{"formula": "CaPaNi₂P₂", "sg": "P3̄m1", "xc": "DFT-r2SCAN", "bare plasma frequency ωpl [eV]": 1.94, "square root of the mean-square Fermi velocity [×10⁵ m/s]": 2.07, "interconnect figure of merit ρλ [×10⁻¹⁶ Ω m²]": 28.6, "smallest principal plasma frequency [eV]": 1.09, "highest plasma frequency ωp in any direction [eV]": 2.25, "product of bulk resistivity and mean free path (ρ0λ) along the optimal axis [×10⁻¹⁶ Ω m²]": 21.4}
{"formula": "Zr₄V₃CrGe₄", "sg": "C2/m", "case": "under 15 GPa pressure", "xc": "PET-OMAD-S (machine-learned potential)", "lowest Γ-point phonon frequency excluding acoustic modes (imaginary reported as negative) [1/cm]": -50.24}